First-principles data

Calculations on alpha-bismuth selenide with SevenNet-l3i5+D3(BJ) (machine-learned potential) yield a conventional cell volume (hexagonal axes, Z = 3) of 423.8 Å³.
Calculations on CdHg3S4 (space group R3m) with SevenNet-l3i5 (machine-learned potential) yield a cell volume (hexagonal axes) of 645.7 Å³ and a number of atoms in the cell of 24.
Calculations on dicesium trisulfide (Cs₂S₃) (space group Cmc2₁) with r2SCAN+rVV10 yield a unit cell volume (Z = 4) of 667.2 Å³.
Calculations on CdZn₂TeO₆ (space group R3) with r2SCAN-L yield a cell volume V (hexagonal axes, 30 atoms) of 353.4 Å³.